First-principles data

Within DFT-LDA, CaYLi2Sn2 (P-3m1) is found to have a DOS within ~0.2 eV of E_F of 0.461 states/eV per atom. Within r²SCAN, Nd2MgNi2 (P4/mbm, tetragonal) is found to have a compression modulus of 65 GPa. hafnium(10-11) on a SrGa4O7(110) substrate, lattice match 3 was studied in r2SCAN+rVV10 (remark: this method failed a lab check: work of separation), where its ideal work of separation (W_sep) equals 2.82 J/m². Sc3CdN (Pm-3m) was studied in r²SCAN, where its net magnetization equals 0.0 μB/atom. Within r²SCAN, ScMgZr2 (P4mm, tetragonal) is found to have an interband contribution to ε_2 at 3 eV of 12 and an interband contribution to ε_2 at 5 eV of 5.7. AgBS2 (I-42d) was studied in mTASK (remark: doubtful), where its harmonic mean of the directional hole effective masses equals 0.846 m_e. Within HSE06 + SOC, holes in RuGa2 (Fddd) is found to have an absolute Seebeck coefficient S(T = 900 K) at doping level N = 1e+18 cm⁻³ of 272 uV/K, an absolute Seebeck coefficient S(T = 900 K) at doping level N = 1e+19 cm⁻³ of 261 uV/K and an absolute Seebeck coefficient S(T = 900 K) at doping level N = 1e+20 cm⁻³ of 139 uV/K. Ti on Sc's site in amorphous Sc2O3 was studied in HSE (remark: this method failed its lab check; a learned potential made the glass), where its std. dev. of the +1/0 charge transition level (above VBM, over sites) equals 0.19 eV and its std. dev. of the 0/-1 charge transition level (above VBM, over sites) equals 0.18 eV.